Ag-Au-Zn-Al compound AgAu<sub>4</sub>ZnAl<sub>2</sub> (space group R-3m, #166) / r2SCAN meta-GGA / volume: 16.3 Å³/atom
Nb-Ag compound Nb<sub>5</sub>Ag (space group P4/mmm, #123), using the Nb<sub>5</sub>Cu cell parameters / r2SCAN meta-GGA (remark: without LO-TO splitting) / top optical phonon: 245 cm-1
titanium(10-11)/monolayer tin disulfide contact / r2SCAN+rVV10 (remark: the sheet didn't stay whole) / unrelaxed work of separation: 9.51 J/m² / spacing: 0.988 Å / work function of the contact: 4.13 eV / change of vacuum level on adding the sheet: 1.40 eV
CrSnRuO<sub>6</sub> (chromium tin ruthenium oxide) (space group P4<sub>2</sub>nm, #102) / r2SCAN+U / nearest neighbours (Ru–O): 1.95 Å / nearest neighbours (Cr–O): 1.96 Å / nearest neighbours (Sn–O): 2.04 Å
CsCeThTe<sub>6</sub> (cesium cerium thorium telluride) (space group Amm2, #38) / r2SCAN+rVV10 / sizes of spin moments (with spin-orbit coupling, Ce): 0.74 μB / net spin moment (with spin-orbit coupling): 0.52 μB per formula unit
LaRu<sub>2</sub>P (lanthanum ruthenium phosphide) (space group Cmcm, #63), 99Ru Mössbauer parameters / r2SCAN meta-GGA / mean isomer shift against Ru metal: -0.12 mm/s
FeIr (space group Cm) / r2SCAN meta-GGA / net moment: 0.00 μB/atom
FrNiH (francium nickel hydride) (space group Cmcm, #63) / r2SCAN meta-GGA / volume: 24.4 Å³/atom
Mg2SiS4 (space group P-3m1), +2% uniaxial strain along [11-20] / SCAN+rVV10 / computed band gap: 2.73 eV
Zn<sub>2</sub>V<sub>3</sub>O<sub>8</sub> (zinc vanadium oxide) (space group P1, #1) / r2SCAN+U / bulk modulus: 150 GPa
AgTe<sub>3</sub>I (space group Pmna, #53) / HSE06 hybrid DFT / computed band gap: 1.55 eV
Li4MnV3(PO4)4 (space group Pm) / r2SCAN+U / volume: 10.5 Å³/atom
Y-Co-Au compound Y<sub>8</sub>CoAu<sub>2</sub> (space group C2/m, #12) / r2SCAN meta-GGA / largest spin moment within a sphere: 1.55 μB
Co-Ni-Pt compound CoNi<sub>2</sub>Pt<sub>6</sub> (space group Fmmm, #69) / r2SCAN meta-GGA (remark: metallic, and in good metals electrons carry most of the heat) / bulk over shear modulus: 2.44 / longitudinal sound speed: 4.59 km/s / transverse sound speed: 2.36 km/s / mean sound speed: 2.64 km/s / Debye temperature: 327 K / minimum lattice thermal conductivity: 0.89 W/(m K)
Mg-In compound MgIn<sub>5</sub> (space group Cmmm, #65) / r2SCAN meta-GGA (remark: elastically unstable) / elastic constant (C44): -6.9 GPa / elastic constant (C55): 10.5 GPa / elastic constant (C66): 2.1 GPa
amorphous Sn64Ga36 oxide / r2SCAN+rVV10 (remark: a learned potential made the glass; this method failed its lab check; its conductivities tend to be low) / Allen-Feldman thermal conductivity at 300 K: 0.849 W/(m K) / thermal diffusivity at 300 K: 0.340 mm²/s
MAX-phase GaTi<sub>2</sub>N / r2SCAN meta-GGA / phonon-limited resistivity at 300 K: 22.0 μΩ cm
PbSrSO<sub>6</sub> (space group P312, #149) / r2SCAN+rVV10 (remark: doubtful) / hole mass (harmonic mean over directions): 4.410 m_e
PbCo3(P2O7)2 (space group P21/c) / r2SCAN+U and HSE06 / electronic permittivity: 3.15 / ionic permittivity: 9.26 / refractive index: 1.77 / birefringence: 0.037 / reflectance below the gap: 0.078 / electronic polarisability: 25.7 Å³ per formula unit
Ti-Nb-V compound Ti<sub>3</sub>Nb<sub>4</sub>V<sub>2</sub> (space group P-1, #2) / r2SCAN meta-GGA / states at the Fermi level per eV per atom of its element (Ti 3d): 1.35 / states at the Fermi level per eV per atom of its element (Nb 4d): 1.02 / states at the Fermi level per eV per atom of its element (V 3d): 0.96
Ca<sub>6</sub>Sb<sub>2</sub>AsP (space group P2<sub>1</sub>/c, #14), C<sub>As</sub> defect / r2SCAN+rVV10 with HSE06 band edges / transition level above valence band (+1/0): 0.18 eV / transition level below conduction band (+1/0): 1.51 eV / transition level above valence band (0/-1): 0.80 eV / transition level below conduction band (0/-1): 0.89 eV
lithium niobate-type zinc metagermanate, Rh<sub>Ge</sub> defect, with 12.5% rhodium / DFT-LDA / computed widest gap near the Fermi level: 1.246 eV / computed gap between filled and empty levels: 0.000 eV
C40 CrSi2 (space group P6222), -1.5% biaxial strain in the (0001) plane / LC-ωPBE / computed band gap: 5.92 eV; vs lab value: unstrained CrSi2 (C40, P6222): band gap = 0.35 eV (single crystal)
MgTl<sub>2</sub>Cl<sub>3</sub>F (space group Immm, #71) / r2SCAN meta-GGA / r2SCAN gap without the coupling: 2.76 eV
YVO<sub>4</sub> (yttrium vanadate) (space group Cmcm, #63), Zr<sub>Y</sub> defect / r2SCAN with HSE06 band edges (remark: further charges may be stable) / zero phonon line (hole capture at charge 0): 3.73 eV / relaxation energy (hole capture at charge 0): 1.04 eV / mean phonon energy (hole capture at charge 0): 91 meV / lower bound on the Huang Rhys factor (hole capture at charge 0): 11.5 / classical barrier to nonradiative capture (hole capture at charge 0): 1.73 eV / emission peak if radiative (hole capture at charge 0): 2.69 eV
InAlP<sub>2</sub> (indium aluminum phosphide) (space group P-4m2, #115), +3% biaxial strain parallel to (100) / r2SCAN meta-GGA (remark: without LO-TO splitting) / top optical phonon: 417 cm-1
Ca-Pd-Bi compound CaPd<sub>12</sub>Bi<sub>3</sub> (space group P4/mmm, #123) / r2SCAN meta-GGA / reflectance (450 nm): 63 % / reflectance (550 nm): 65 % / reflectance (633 nm): 64 % / reflectance (650 nm): 63 %
LaYO<sub>3</sub> (lanthanum yttriate) (space group Ibca, #73) / r2SCAN meta-GGA / bulk modulus: 133 GPa
PtRu<sub>2</sub>N<sub>10</sub>H<sub>30</sub>Cl<sub>10</sub> (space group C2/m, #12) / r2SCAN+rVV10 / elastic constant (C11): 29.6 GPa / elastic constant (C12): 13.5 GPa / elastic constant (C13): 12.9 GPa / elastic constant (C22): 32.9 GPa / elastic constant (C23): 15.1 GPa / elastic constant (C33): 41.3 GPa
AgAlS2 (space group P3m1), Hg substituting for Ag, 1 in 9 / r2SCAN meta-GGA / lattice constant a: 3.523 Å / lattice constant c: 6.945 Å / mean distance from the doped site to its 4 nearest neighbours: 2.911 Å / change in volume per atom: 1.709 %
YSc<sub>7</sub>O<sub>7</sub> (yttrium scandium oxide) (space group F-43m, #216) / r2SCAN meta-GGA / net moment: 0.00 μB/atom
MgRuGe (magnesium ruthenium germanide) (space group P4/nmm, #129) / r2SCAN meta-GGA / width of hyperbolic range: 0.15 eV / mean interband ε2 from 800 to 2500 nm: 16